Cd₆Co (R-3) by DFT (r2SCAN) (remark: doubtful: the cell isn't fully relaxed) → cell volume (hexagonal axes, 21 atoms) 426.1 Å³
La₂Sn₂O₅ (P2₁/m) by r2SCAN+rVV10 → cell volume (18 atoms) 315.9 Å³, volume per atom 17.55 Å³
Nd₄Ti₂₆N₃₉ (C2/m) by DFT (r2SCAN) → cell volume 1679 Å³, number of atoms in the cell 138
Ba7In2P (C2/c) by DFT (r2SCAN) → cell volume (Z = 4) 1778 Å³